DFT results

r²SCAN+rVV10 gives Cs$_2$La$_2$S$_3$ in P$\bar{3}$m1, no. 164 a total spin moment of 0.00 μB per formula unit. WC predicts that NiNb$_2$O$_6$ (nickel niobate) in C2/m, no. 12 (remark: other calculations of this phase find no net moment) has a magnetic moment per formula unit of 2.00 μB. r2SCAN gives U$_3$Cu$_3$Sn$_4$ in I$\bar{4}$3d, no. 220 a magnetic moment per formula unit of 0.00 μB. PBEsol predicts that FeBiCl in Pmn2$_1$, no. 31 (remark: another spin order may be lower) has a magnetic moment of 2.36 μB/formula unit.